Simulation summary

Compound & Space group & Case & Theory & Remark & Result \\
\hline
Ga$_{2}$MgSe$_{2}$S$_{2}$ & R$\bar{3}$m & missing Mg atom (VMg) & DD-RSH-CAM & further charges may be stable & trap depth E$_{c}$ − E$_{t}$ (0/2+) 1.88 eV; trap level E$_{t}$ − E$_{v}$ (2-/0) 1.66 eV; trap depth E$_{c}$ − E$_{t}$ (2-/0) 1.32 eV \\
CdGeN$_{2}$ (cadmium germanium nitride) & I$\bar{4}$2d & native N interstitial ($\mathrm{N_{i}}$) & r²SCAN with HSE06 band edges & further charges may be stable & trap depth E$_{c}$ − E$_{t}$ (2+/3+) 1.88 eV; trap level E$_{t}$ − E$_{v}$ (+/2+) 1.02 eV; trap depth E$_{c}$ − E$_{t}$ (+/2+) 1.00 eV; trap level E$_{t}$ − E$_{v}$ (0/+) 1.85 eV; donor ionization energy (0/+) 0.17 eV \\
ReBa$_{2}$LiN$_{4}$ & P2$_{1}$/m & native Ba interstitial ($\mathrm{Ba_{i}}$) & r²SCAN with HSE06 band edges & further charges may be stable & donor ionization energy (0/+) 0.05 eV \\
Sn$_{9}$TiO$_{20}$ & C2/m & native Sn interstitial ($\mathrm{Sn_{i}}$) & r²SCAN with HSE06 band edges & further charges may be stable & trap depth E$_{c}$ − E$_{t}$ (3+/4+) 1.04 eV; trap level E$_{t}$ − E$_{v}$ (+/2+) 3.20 eV; trap depth E$_{c}$ − E$_{t}$ (+/2+) 0.07 eV; trap level E$_{t}$ − E$_{v}$ (0/+) 3.25 eV; donor ionization energy (0/+) 0.02 eV \\